L12 Pt3Fe | r2SCAN+D4 | unit cell dimension a 3.874 Å [lab value: a = 3.866 Å (isoferroplatinum)]
tetragonal Co4Mn3Si (I4/mmm) | r²SCAN | unit cell dimension a 3.979 Å | c-axis length 11.30 Å | mass density 7.959 g/cm³ | average nearest-neighbour interatomic distance 2.428 Å
cubic AlCoMn2 (F-43m), Au replacing Co (Au_Co), 1 in 8 | r²SCAN | unit cell dimension a 5.971 Å | average of the 8 shortest interatomic distances from the doping site 2.677 Å | lattice volume change on a per-atom basis 3.287 %
trigonal Zn2HgS2Te (P3m1), Cl replacing S (Cl_S) (next to 1 Hg and 3 Zn), 1 in 8 | r²SCAN | unit cell dimension a 4.186 Å | c-axis length 10.10 Å | average of the 4 shortest interatomic distances from the doping site 2.929 Å | lattice volume change on a per-atom basis 4.235 %
TiMo3Se2Te6 (P3m1), P substituting for Te (site 1 of 6), 1 in 18 | r2SCAN+rVV10 | unit cell dimension a 3.523 Å | c-axis length 27.33 Å | average of the 3 shortest interatomic distances from the doping site 2.391 Å | lattice volume change on a per-atom basis -1.462 %
orthorhombic Au3Y (Pmmn) | optB86b-vdW | unit cell dimension a 5.006 Å | b-axis length 6.151 Å | c-axis length 5.111 Å
tetragonal PdSe (P4_2/m), Ga replacing Pd (Ga_Pd) (site 2 of 3), 1 in 16 | GGA-PBEsol | unit cell dimension a 6.747 Å | c-axis length 6.898 Å | average of the 4 shortest interatomic distances from the doping site 2.600 Å | lattice volume change on a per-atom basis 0.796 %
trigonal HgScCsF6 (P312) | r²SCAN | unit cell dimension a 5.956 Å | c-axis length 6.147 Å | mass density 4.330 g/cm³ | average nearest-neighbour interatomic distance 2.174 Å
elpasolite LaNaCs2Cl6 (Fm-3m) | r²SCAN | unit cell dimension a 10.98 Å [lab value: a = 10.992 Å (elpasolite (cubic K2NaAlF6 type), powder X-ray diffraction)]
rhombohedral ordered Mg0.6Zn0.4O (R-3m), -1.6% biaxial strain in the (0001) plane | r²SCAN | unit cell dimension a 2.946 Å | c-axis length 36.85 Å | mass density 5.103 g/cm³ | average nearest-neighbour interatomic distance 2.087 Å | shortest O–X distance (X in the first shell) 2.075 Å | maximum first-shell bond length around oxygen 2.125 Å
monoclinic TaCsAs2O8 (C2/m), -0.5% biaxial strain in the (010) plane | HSE | unit cell dimension a 8.923 Å | b-axis length 5.468 Å | c-axis length 9.095 Å | mass density 4.436 g/cm³ | average nearest-neighbour interatomic distance 1.820 Å | shortest As–X distance (X in the first shell) 1.631 Å
monoclinic Al3Ga2AsSb4 (Cm), -2% uniaxial strain along [010] | HSE | unit cell dimension a 22.32 Å | b-axis length 4.206 Å | c-axis length 6.109 Å | mass density 4.711 g/cm³ | average nearest-neighbour interatomic distance 2.575 Å | shortest Sb–X distance (X in the first shell) 2.627 Å